First-principles data

LuInO3 in R-3 by r2SCAN+rVV10 -> conventional cell volume (hexagonal axes) 392.1 Å³, number of atoms in the cell 30
Nb₃Ba₂SbO₁₂ in P1, triclinic by DFT (r2SCAN) -> unit cell volume (Z = 1) 249.8 Å³
BiSbSe3 in P21/m by hybrid DFT (HSE06) -> unit-cell volume (10 atoms) 312.7 Å³, volume per atom 31.27 Å³
InBaSb in P3m1, trigonal by r2SCAN+rVV10 -> conventional cell volume 107.3 Å³, number of atoms in the cell 3
Cu₉Ni in P6̄m2, hexagonal by DFT-PBEsol -> unit cell volume (Z = 1) 112.4 Å³, volume per atom 11.24 Å³
Rb₂Pb₂AsBi in P3m1, trigonal by TM -> volume of the conventional unit cell 227.6 Å³, number of atoms in the cell 6
Al₃Rh₅ in Cmmm, orthorhombic by DFT-PBEsol -> cell volume V (16 atoms) 214.4 Å³
RhK₂O₂ in Immm, orthorhombic by r2SCAN+rVV10 -> volume of the conventional unit cell 160.0 Å³, number of atoms in the cell 10, volume per atom 16.00 Å³
LiNbO3-type TiZnO₃ in R3c, rhombohedral by PET-OMat-S (machine-learned potential) -> unit cell volume (hexagonal axes) 319.5 Å³, number of formula units Z 6
MnNa₂O₃ in C2/m, monoclinic by hybrid DFT (HSE06) -> unit cell volume (Z = 4) 246.5 Å³
Ti₅W₇O₅₂P₈ in P1̄, triclinic by r2SCAN+U -> cell volume V 979.2 Å³, number of atoms in the cell 72
Mg₄GeSiO₈ in I4̄, tetragonal by DFT-PBEsol -> unit cell volume 325.2 Å³, number of atoms in the cell 28
AlAgZr₂ in P4/mmm, tetragonal by r2SCAN+rVV10 -> cell volume V 76.61 Å³, number of formula units Z 1
BeVZr₃B₇ in P3m1, trigonal by DFT (r2SCAN) -> volume of the conventional unit cell 118.4 Å³, number of atoms in the cell 12, volume per atom 9.870 Å³
L10 FeCo in P4/mmm, tetragonal by r2SCAN+rVV10 -> volume of the unit cell 22.06 Å³, number of formula units Z 1, volume per atom 11.03 Å³
Ti2Ni in Fd-3m by DFT (LDA) -> unit cell volume (Z = 32) 1337 Å³
Ge-I by revTPSS -> unit cell volume (8 atoms) 182.9 Å³
Zn₂Ti₃TaSi₂ in C2/m, monoclinic by PET-MAD-S 1.6 (machine-learned potential) -> volume of the unit cell 238.5 Å³, number of atoms in the cell 16
HgCd₂Se₂Te in P3m1, trigonal by PET-MAD-S 1.6 (machine-learned potential) -> cell volume V 186.6 Å³, number of atoms in the cell 6
NiPSe₃ in C2/m, monoclinic by r2SCAN+rVV10 (remark: not the ground state) -> cell volume (Z = 4) 431.5 Å³
GdO₂ in Fm3̄m, cubic by DFT-PBEsol -> volume of the conventional unit cell 155.9 Å³, number of atoms in the cell 12
Ag₅SbS₄Br₂ in Amm2, orthorhombic by DFT (r2SCAN) -> volume of the unit cell 578.4 Å³, number of atoms in the cell 24, volume per atom 24.10 Å³
K₂PO₃F in Pnma, orthorhombic by DFT (r2SCAN) -> conventional cell volume (28 atoms) 450.1 Å³
BiPdAc in P6₃mc, hexagonal by DFT (r2SCAN) -> unit cell volume 172.7 Å³, number of atoms in the cell 6, volume per atom 28.78 Å³
KYNb2O6 in P4/mmm by DFT-PBE -> unit cell volume (Z = 1) 130.4 Å³
PtTeO3 in C2/m by HSE06+D3 -> cell volume V (20 atoms) 259.6 Å³
InCu₂Sr₂ in R3̄m, rhombohedral by r2SCAN+rVV10 -> cell volume V (hexagonal axes, 15 atoms) 453.6 Å³
Zr₅CN₄ in C2/m, monoclinic by DFT-PBEsol -> unit-cell volume (Z = 2) 239.6 Å³, volume per atom 11.98 Å³
Si-XII by SCC-DFTB (tight binding) -> unit cell volume (hexagonal axes, 24 atoms) 435.9 Å³
Sn₂BiAgSe₄ in P2/m, monoclinic by HSEsol -> conventional cell volume 200.1 Å³, number of formula units Z 1
α-AlLiSiO₄ in R3, rhombohedral by DFT (r2SCAN) -> volume of the unit cell (hexagonal axes) 1414 Å³, number of formula units Z 18
GaZnSi₂P₄ in C2, monoclinic by r2SCAN+rVV10 -> volume of the conventional unit cell 1209 Å³, number of atoms in the cell 64, volume per atom 18.89 Å³